AgOsY2C (space group No. 123); optB88-vdW; volume of the unit cell: 97.18 Å³; number of atoms in the cell: 5
CaC2S2O6F6 (space group No. 148); r²SCAN+rVV10; volume of the unit cell (hexagonal axes): 740.5 Å³; number of formula units Z: 3
ScYGeSiO7 (space group No. 1); DFT (PBE); volume of the unit cell: 142.8 Å³; number of atoms in the cell: 11; volume per atom: 12.98 Å³
Sn7Ag2Ba3 (space group No. 65); DFT (r2SCAN); volume of the unit cell (24 atoms): 726.5 Å³; volume per atom: 30.27 Å³
Cu2LuMg (space group No. 225); DFT-LDA; volume of the unit cell: 258.2 Å³; number of atoms in the cell: 16
GaAlO3 (space group No. 194); DFT (PBE); volume of the unit cell: 101.1 Å³; number of formula units Z: 2
Al2MgSe2S2 (space group No. 3); DFT (PBEsol); volume of the unit cell (Z = 1): 161.9 Å³
PtRh (space group No. 141); r²SCAN+SOC; volume of the unit cell: 116.0 Å³; number of formula units Z: 4; volume per atom: 14.50 Å³
TiSi2O6 (space group No. 5); r²SCAN+rVV10; volume of the unit cell (18 atoms): 247.1 Å³
Cu4HgHf (space group No. 216); DFT (r2SCAN); volume of the unit cell (Z = 4): 337.7 Å³; volume per atom: 14.07 Å³
Zn2SiO4 (space group No. 121); PET-OMat-S (machine-learned potential); volume of the unit cell (14 atoms): 179.6 Å³
ordered NaMgAs0.5Sb0.5 (space group No. 99); DFT (r2SCAN); volume of the unit cell (6 atoms): 150.5 Å³
MoGaFe2O6 (space group No. 146); r²SCAN+U; volume of the unit cell (hexagonal axes, Z = 3): 315.6 Å³
Al2SnO4 (space group Ama2); hybrid DFT (HSE06); volume of the unit cell: 395.9 Å³; number of formula units Z: 4; volume per atom: 14.14 Å³
RhW (space group No. 129); DFT-LDA; volume of the unit cell: 114.7 Å³; number of atoms in the cell: 8
RbAs (space group No. 19); r²SCAN+rVV10; volume of the unit cell: 540.6 Å³; number of formula units Z: 8; volume per atom: 33.79 Å³
Co2Mg5LiO8 (space group No. 71); r²SCAN+U; volume of the unit cell (Z = 2): 293.4 Å³
rutile TiO2 (space group No. 136); SCAN+rVV10; volume of the unit cell (Z = 2): 62.19 Å³
Pt3Mg2O8 (space group No. 166); DFT (r2SCAN); volume of the unit cell (hexagonal axes, Z = 3): 461.0 Å³
MnRh (space group Pm-3m); DFT (r2SCAN); volume of the unit cell (2 atoms): 27.94 Å³
In2TeSe (space group No. 8); PBE+D4; volume of the unit cell: 781.5 Å³; number of formula units Z: 6
Zr2HS3Cl3 (space group No. 8); r²SCAN+rVV10; volume of the unit cell (Z = 2): 427.1 Å³
ordered LaI2.25Br0.75 (space group No. 6); DFT (PBEsol); volume of the unit cell: 577.1 Å³; number of atoms in the cell: 16
dimorphite (As4S3); r²SCAN+D4; volume of the unit cell (28 atoms): 753.5 Å³